First-principles data

1. monoclinic Zn$_{14}$InGa$_3$O$_{20}$ (No. 10): PBEsol total magnetic moment per formula unit 0.00 μB